Compound & Symmetry & Functional & Remark & Result \\
\hline
hexagonal close-packed Al & - & SevenNet-0 (machine-learned potential) & - & unit cell volume 32.91 Å³; number of atoms in the cell 2 \\
trigonal CuLiIBr & P3m1, #156 & optB88-vdW & - & volume of the unit cell 110.7 Å³; number of atoms in the cell 4; volume per atom 27.69 Å³ \\
tetragonal calcium cobalt silicide (CaCo₂Si₂) & I4/mmm, #139 & r²SCAN+rVV10 & - & unit cell volume 146.4 Å³; number of atoms in the cell 10 \\
rhombohedral tantalum sulfide (TaS₂) & R3̄m, #166 & vdW-DF-cx & - & cell volume V (hexagonal axes) 171.3 Å³; number of atoms in the cell 9; volume per atom 19.03 Å³ \\
monoclinic Si₂AsP & Cm, #8 & PBE+D3(BJ) & - & cell volume (24 atoms) 495.8 Å³; volume per atom 20.66 Å³ \\
orthorhombic cobalt copper oxide (CoCuO₄) & Cmmm, #65 & GGA-PBEsol & doubtful & unit-cell volume 108.4 Å³; number of atoms in the cell 12 \\
cubic ZrO & - & DFT-LDA & - & unit cell volume (Z = 4) 90.92 Å³; volume per atom 11.36 Å³ \\
Sr2Cu3S2O3 & Imm2 & GGA-PBEsol & - & conventional cell volume (20 atoms) 305.5 Å³; volume per atom 15.27 Å³ \\
orthorhombic Zn₂LaGeC & Cmcm, #63 & PET-MAD-S 1.6 (machine-learned potential) & - & conventional cell volume (20 atoms) 346.8 Å³ \\
rhombohedral lead titanium oxide (PbTiO₃) & R3m, #160 & AM05 & - & volume of the unit cell (hexagonal axes, Z = 3) 185.7 Å³; volume per atom 12.38 Å³ \\
monoclinic C₂H₄Sb₄ & Cc, #9 & rVV10 & - & cell volume 803.7 Å³; number of atoms in the cell 40 \\
hexagonal scandium indium sulfide (ScInS₂) & P6₃/mmc, #194 & MACE-MPA-0 (machine-learned potential) & - & unit-cell volume (Z = 2) 183.3 Å³; volume per atom 22.91 Å³ \\
rhombohedral rubidium iridium fluoride (RbIrF₆) & R3̄m, #166 & SevenNet-0 (machine-learned potential) & - & cell volume (hexagonal axes, Z = 3) 418.0 Å³; volume per atom 17.41 Å³ \\
cubic gallium aluminum nitride (GaAl₃N₄) & P4̄3m, #215 & GGA-PBEsol & - & conventional cell volume 85.72 Å³; number of atoms in the cell 8; volume per atom 10.72 Å³ \\
orthorhombic InGa₃As₂Sb₂ & Pmm2, #25 & LDA+SOC & - & unit cell volume 209.1 Å³; number of formula units Z 1 \\
2H-Ge & - & DFT-LDA & - & cell volume 87.28 Å³; number of atoms in the cell 4; volume per atom 21.82 Å³ \\